When KPF6 in #148 (shear strain of +3.6% between the [0001] and [11-20] directions) is calculated with G0W0+BSE, the ground-state direct-exciton binding energy is 3.043 eV, the spectral position of the lowest-energy bright exciton is 10.76 eV and the index of refraction at 589 nm (excitons included) is 1.379.
When C2H4O2SSe in #7 (uniaxial strain ∥ [010]: -3%) is calculated with HSE06+BSE, the ground-state direct-exciton binding energy is 1.957 eV and the index of refraction at 589 nm (excitons included) is 1.886.